Simulation summary

AlTa3WTe4 [#46], nonmagnetic calculation; r2SCAN+rVV10; density 8.93 g/cm³; cohesive energy 5.57 eV/atom; states at Fermi level 0.106 per eV per atom
Sr2FePtO6 [#99]; r2SCAN+U; formation energy -1.95 eV/atom